{"formula": "AuAg", "sg": "P2_1/m", "xc": "DFT (PBEsol)", "lattice constant a [Å]": 2.835, "lattice constant b [Å]": 4.744, "lattice constant c [Å]": 5.002, "density [g/cm³]": 15.05, "mean distance to the nearest neighbour [Å]": 2.835, "β of the conventional cell [°]": 90.26}
{"formula": "MgGeSbAs", "sg": "P1", "xc": "DFT (PBEsol)", "density of states within about 0.4 eV of the Fermi level [states/eV per atom]": 0.208, "energy relative to the I212121 order [meV/atom]": 49.41}